compound	space group	theory	result
K3NdAs2S8	#15	r2SCAN+rVV10	C46 0.2 GPa
Bi2Ga2Cr2O9 (bismuth gallium chromium oxide)	#55	r2SCAN+U	C11 142 GPa; C12 82.9 GPa; C13 67.1 GPa; C22 169 GPa; C23 70.8 GPa; C33 208 GPa
intermetallic Ba2Mg3Ga2	#12	DFT-r2SCAN	C44 15.7 GPa; C55 23.2 GPa; C66 11.1 GPa; C15 -12.4 GPa; C25 8.5 GPa; C35 -3.3 GPa
Sr2GaSi (strontium gallium silicide)	#11	DFT-r2SCAN	C46 4.0 GPa